compound & symmetry & functional & remark & result \\
\hline
CaAl2Si2-type BaCd₂As₂ & P-3m1 & r2SCAN+SOC & The undoped crystal's own electrons and holes change the coefficient by 10 μV/K or more up to 10¹⁹ per cm³ at 900 K, and the second set's often at heavier doping and lower temperature too. Those values hang on the gap, and on giving electrons and holes the same relaxation time. r2SCAN usually makes a gap too narrow. HSE06 gives these bands a gap of 0.88 eV & undoped Seebeck coefficient with scattering by density of states (600 K) -388 μV/K; undoped Seebeck coefficient with scattering by density of states (900 K) -334 μV/K \\
ilmenite AgSbO3 & R-3 & r2SCAN+SOC & The undoped crystal's own electrons and holes change the coefficient by 10 μV/K or more up to 10¹⁹ per cm³ at 600 K and up to 10²⁰ at 900 K, and the second set's often at heavier doping and lower temperature too. Those values, of which some even have their sign reversed, hang on the gap, and on giving electrons and holes the same relaxation time. r2SCAN usually makes a gap too narrow. HSE06 gives these bands a gap of 1.79 eV & undoped Seebeck coefficient with scattering by density of states (600 K) -456 μV/K; undoped Seebeck coefficient with scattering by density of states (900 K) -288 μV/K \\
hexagonal In2 S5 Zn2 & P6₃mc & r2SCAN+SOC & The undoped crystal's own electrons and holes change the coefficient by 10 μV/K or more up to 10¹⁹ per cm³ at 600 K and up to 10¹⁹ at 900 K, and the second set's often at heavier doping and lower temperature too. Those values, of which some even have their sign reversed, hang on the gap, and on giving electrons and holes the same relaxation time. r2SCAN usually makes a gap too narrow. HSE06 gives these bands a gap of 0.85 eV & undoped Seebeck coefficient with scattering by density of states (300 K) -616 μV/K; undoped Seebeck coefficient with scattering by density of states (600 K) -320 μV/K; undoped Seebeck coefficient with scattering by density of states (900 K) -218 μV/K \\
monoclinic Li1 S2 Sb1 & C2/c & r2SCAN+SOC & The undoped crystal's own electrons and holes change the coefficient by 10 μV/K or more up to 10¹⁸ per cm³ at 600 K and up to 10¹⁹ at 900 K, and the second set's often at heavier doping and lower temperature too. Those values hang on the gap, and on giving electrons and holes the same relaxation time. r2SCAN usually makes a gap too narrow. HSE06 gives these bands a gap of 0.92 eV & undoped Seebeck coefficient with scattering by density of states (300 K) 822 μV/K; undoped Seebeck coefficient with scattering by density of states (600 K) 422 μV/K; undoped Seebeck coefficient with scattering by density of states (900 K) 273 μV/K \\
orthorhombic Ca₂Ge & - & HSE06+SOC & - & undoped Seebeck coefficient with scattering by density of states (600 K) -341 μV/K; undoped Seebeck coefficient with scattering by density of states (900 K) -203 μV/K \\
monoclinic Ag1 Hg1 O4 V1 & C2 & r2SCAN+SOC & - & undoped Seebeck coefficient with scattering by density of states (900 K) -565 μV/K \\